Task: estimate the r²SCAN+rVV10 result for TmCl2F [Immm].
Answer: density 4.56 g/cm³ and energy above competing phases 35 meV/atom